tetragonal Pd₅SnSe₂ (space group No. 139) was studied in r2SCAN+rVV10, where its exfoliation energy (E_exf) equals 34.8 meV/Å², its E_exfol/atom equals 69 meV per atom, its monolayer density of states at the Fermi level equals 0.47 per eV per atom, its monolayer WF equals 5.04 eV and its layer thickness z_max − z_min from atomic coordinates equals 6.99 angstrom.
tetragonal CeBiNSe₂ (space group No. 129) was studied in r2SCAN+rVV10, where its exfoliation energy (E_exf) equals 33.6 meV/Å², its E_exfol/atom equals 55 meV per atom, its monolayer IP equals 5.24 eV and its electron affinity (EA) of a single layer equals 4.23 eV.
Within r2SCAN+rVV10, Ta3SCl7 (space group Cm) is found to have an exfoliation energy (E_exf) of 16.5 meV/Å², an E_exfol/atom of 60 meV per atom, a vacuum level difference between the two sides of the monolayer of 0.90 eV, a layer thickness z_max − z_min from atomic coordinates of 3.35 angstrom and a layer strain upon isolation from the bulk of 0.0 %.
Within r2SCAN+rVV10, monoclinic Cr₂VO₈ (space group No. 12) is found to have an exfoliation energy (E_exf) of 21.7 meV/Å² and an E_exf (no vdW term) of 7.2 meV/Å².
orthorhombic SnSbF₅ (space group No. 57) was studied in r2SCAN+rVV10, where its exfoliation energy (E_exf) equals 31.9 meV/Å², its E_exfol/atom equals 109 meV per atom, its exfoliation energy E_exf with the layer frozen at its bulk geometry equals 44.8 meV/Å² and its monolayer IP equals 6.68 eV.
Within r2SCAN+rVV10, rhombohedral Sr₂Ni₂Si (space group No. 166) is found to have an exfoliation energy (E_exf) of 53.0 meV/Å², an E_exfol/atom of 148 meV per atom, an exfoliation energy E_exf referenced to a more stable stacking sequence of 59.9 meV/Å², a monolayer density of states at the Fermi level of 0.65 per eV per atom and a monolayer WF of 3.28 eV.